crystal, space group, method, remark, magnetic moment [μB/formula unit]
LiTlMg6O8, Fm-3m, r2SCAN meta-GGA, -, 0.00
scheelite-type strontium tungstate, -, r2SCAN meta-GGA, -, 0.00
Sc3CoAu2, P4/mmm, TPSS, other calculations of this phase find no net moment, 0.56
V2FeS4, C2/m, r2SCAN meta-GGA, other calculations of this phase find no net moment, 4.45
MnMg, Pm-3m, r2SCAN+rVV10, not the ground state, 3.91
ZnAl2S4 (zinc thioaluminate), P-42c, r2SCAN meta-GGA, -, 0.00
carbon dioxide-I, -, r2SCAN+rVV10, -, 0.00
BiSbO4 (bismuth antimonate), P21/c, r2SCAN meta-GGA, -, 0.00